rev-vdW-DF2 gives CrB-type YGe in Cmcm a conventional cell volume (8 atoms) of 180.9 Å³. r²SCAN+rVV10 predicts that La4O4Sb3 in Amm2, #38 has a conventional cell volume (22 atoms) of 511.7 Å³.